{"formula": "Ba2MgMoO6", "sg": "Fm-3m", "xc": "the study of doping limits (r2SCAN+rVV10, against HSE06's band edges)", "n-type doping limit below the conduction-band bottom [eV]": -0.78, "p-type doping limit above the valence-band top [eV]": 1.04}
{"formula": "ordered Mg0.5Cd0.5GeAs2", "sg": "I-4", "xc": "the study of doping limits (r2SCAN+rVV10, against HSE06's band edges)", "n-type doping limit below the conduction-band bottom [eV]": -0.11, "p-type doping limit above the valence-band top [eV]": 0.06}
{"formula": "P2S6Tl2", "sg": "Immm", "xc": "the study of doping limits (r2SCAN, against HSE06's band edges)", "n-type doping limit below the conduction-band bottom [eV]": 0.82, "p-type doping limit above the valence-band top [eV]": 0.36, "higher doping limit [eV]": 0.82}
{"formula": "NaBC", "sg": "P-6m2", "xc": "the study of doping limits (r2SCAN, against HSE06's band edges)", "n-type doping limit below the conduction-band bottom [eV]": 0.43}